Computed values

Crystal, Space group, Case, Functional, Remark, Result
C₁₂H₃₂Cl₂MgN₄O₆, #2, -, r2SCAN+rVV10, -, hole mass (at 19° from b) 6.9 m_e; hole mass (at 7° from [10−1]) 20 m_e; hole mass (at 10° from [111]) 34 m_e
cubic Dy₂O₃, -, "interstitial Cr, in the growth that favours it most", r2SCAN with HSE06 band edges, further charges may be stable, formation energy with Fermi level at valence band top (charge +6) -6.61 eV; formation energy with Fermi level at valence band top (charge +5) -7.43 eV; formation energy with Fermi level at valence band top (charge +4) -7.44 eV; formation energy with Fermi level at valence band top (charge +3) -6.72 eV; formation energy with Fermi level at valence band top (charge +2) -3.57 eV; formation energy with Fermi level at valence band top (charge +1) 0.38 eV
Gd2AgZn, P4/mmm, -2% biaxial strain in the (001) plane, optB88-vdW+U+SOC, -, "density of states within about 0.2 eV of the Fermi level 0.765 states/eV per atom; largest spin moment on one atom 6.988 μB; largest orbital moment on one atom, in size 0.007 μB"
AgAlMg₂Se₄, #121, (102) face, r2SCAN meta-GGA, -, surface energy 0.51 J/m2
Zr3SnO8, I-42m, -, r2SCAN meta-GGA, -, electron Frohlich coupling 3.14; electron polaron binding 192 meV; electron polaron mass 2.1 m_e; hole Frohlich coupling 4.16; hole polaron binding 257 meV; hole polaron mass 5.3 m_e
Cu₃Ge₃P₆Sn₂, #217, -, HSE06 hybrid DFT, -, calculated band gap 0.62 eV
MoO₃ (100) on top of Ba₃V₂O₈ (01-12), -, -, r2SCAN+rVV10 with HSE06 band edges, -, valence offset (film less substrate) -1.81 eV; conduction offset (film less substrate) -3.95 eV
Ge₂Pd₂Sr, #139, "(001) face, terminated by half a layer of Sr over Ge", r2SCAN meta-GGA, -, tensile surface stress averaged over directions 0.5 N/m
LiHf2N3, Cmcm, -, r2SCAN shifted to the HSE06 gap, -, refractive index at 589 nm (along a) 2.62; refractive index at 589 nm (along b) 2.47; refractive index at 589 nm (along c) 2.81
Ni₅O₈, #12, at 300 K, r2SCAN+U, -, lattice thermal conductivity (a) 21 W/(m K); lattice thermal conductivity (b) 46 W/(m K); lattice thermal conductivity (c) 45 W/(m K)
Cs₂Cu₅Se₄, #63, -, r2SCAN meta-GGA, -, calculated band gap 0.00 eV
MnO₈Sr₄Ti, #65, -, r2SCAN+U, -, "electrons per atom (filled shells, Mn 3d) 4.8; band centre from the valence band top (filled shells, Mn 3d) -3.76 eV; electrons per atom (filled shells, Ti 3d) 2.0; band centre from the valence band top (filled shells, Ti 3d) -3.02 eV; electrons per atom (filled shells, O 2p) 5.2; band centre from the valence band top (filled shells, O 2p) -1.80 eV"
AlCoMn₂, #216, -, r2SCAN meta-GGA, -, volume 12.4 Å³/atom
Ag5BiS5, C2/m, -, r2SCAN meta-GGA, "metallic, and in good metals electrons carry most of the heat", bulk over shear modulus 2.52; longitudinal sound speed 3.39 km/s; transverse sound speed 1.73 km/s; mean sound speed 1.94 km/s; Debye temperature 210 K; minimum lattice thermal conductivity 0.50 W/(m K)
CuAuSe2S2, P21/m, -, r2SCAN meta-GGA, -, static permittivity 16.2
Sr2MgP2, Cmc21, at 600 K, r2SCAN+rVV10, -, median free path (heat carriers) 22 nm; median speed (heat carriers) 2.7 km/s; median lifetime (heat carriers) 7.9 ps
LaAu10Al2, Fmmm, -, r2SCAN meta-GGA, -, absorption of a small sphere in water (400 to 700 nm) 22 μm²/μm³; absorption of a small sphere in water (700 to 1350 nm) 3.5 μm²/μm³
Ag₅Ba₂Ga₄, #12, -, r2SCAN meta-GGA, -, mean Bader basin volume (Ba) 29.1 Å³; mean Bader basin volume (Ag) 24.9 Å³; mean Bader basin volume (Ga) 20.4 Å³
Br₃Cr, #148, at 300 K, r2SCAN+U+rVV10, -, frequency below which heat is carried in 100 nm grains (50%) 53 cm-1; frequency below which heat is carried in 100 nm grains (90%) 121 cm-1
ordered ZnSe₀.₅S₀.₅, #156, -, r2SCAN meta-GGA, -, electron Frohlich coupling 0.476; electron polaron binding 17 meV; electron polaron mass 0.19 m_e; hole Frohlich coupling 0.992; hole polaron binding 36 meV; hole polaron mass 1.0 m_e
Cu₆Ta₇, #166, "Zr-on-Ta substitution (12-fold site), 1 in 28", r2SCAN+SOC, -, density of states within about 0.4 eV of the Fermi level 0.727 states/eV per atom
Cl₅KLiPu, #15, -, r2SCAN+rVV10 shifted to the HSE06 gap, -, refractive index at long wavelengths 1.62; electronic permittivity 2.63; refractive index at 589 nm 1.64; birefringence at long wavelengths 0.012; birefringence at 589 nm 0.009; Abbe number 45
Mo₄TaW₃, #47, -, r2SCAN meta-GGA, -, colour CIELAB (L*) 79; colour CIELAB (a*) 3; colour CIELAB (b*) -1; colour CIELAB (C*) 3
Cl₂CsILi₂, #11, -, r2SCAN+rVV10, -, mean Bader basin volume (Cs) 39.8 Å³; mean Bader basin volume (Li) 3.6 Å³; mean Bader basin volume (I) 56.2 Å³; mean Bader basin volume (Cl) 37.9 Å³